Computed values

Formula & Space group & Case & Functional & Remark & Result \\
\hline
Ru3Al2Si3 & P-1 & interstitial Si, in the growth that favours it most & r2SCAN with HSE06 band edges & further charges may be stable & defect formation energy of the +2 charge state for E_F at the valence band edge 3.21 eV; defect formation energy of the 0 charge state for E_F at the valence band edge 4.20 eV \\
RbNa2VO4 & I-42m & - & DFT-HSE06 & - & calculated E_g (direct) 5.52 eV; calculated electronic band gap E_g with SOC included 5.49 eV \\
Mn-Fe-Pd-Ni compound MnFe4Pd4Ni & P4mm & - & DFT-PBEsol & doubtful & refractive index at a wavelength of 589 nm 2.732 \\
SrCoSn2 & Cmcm & - & DFT-r2SCAN & - & Co NQCC (absolute value) 47.2 MHz; highest NQR transition frequency for Co 10.1 MHz; zz component of the Sn electric-field-gradient tensor in its principal axis system 12.5 ×10²¹ V/m²; Sn-site field-gradient asymmetry parameter 0.27 \\
Y-Au-Ga compound YAu3Ga & Pnma & - & DFT-r2SCAN & - & N_4d(E_F) of Y in states/(eV·Y atom) 0.68; N_5d(E_F) of Au in states/(eV·Au atom) 0.078; N_4s(E_F) of Ga in states/(eV·Ga atom) 0.057; N_4p(E_F) of Ga in states/(eV·Ga atom) 0.46 \\
nickel manganese tin oxide (NiMn2SnO6) & P1 & - & r2SCAN+U & - & spin splitting between the valence band edges 1.23 eV; absolute difference between majority- and minority-spin CBM energies 1.84 eV \\
MgNiP2O7 & P-1 & - & r2SCAN+U & - & Néel temperature 4.2 K; magnetic ordering temperature in the mean-field approximation 8.9 K; Θ_CW -8.8 K; bandwidth of spin-wave excitations 2.3 meV; max. magnon speed 1.4 km s⁻¹; magnon velocity (minimum) 0.35 km s⁻¹ \\
alpha-quartz SiO2 & P3221 & Ga on Si's site next to S on O's site & DFT-HSE06 & - & E(+2/+1) - E_VBM 1.35 eV; E_CBM - E(+2/+1) 6.43 eV; E(+1/0) - E_VBM 2.15 eV; E_CBM - E(+1/0) 5.64 eV; E(0/-1) - E_VBM 2.86 eV; E_CBM - E(0/-1) 4.92 eV \\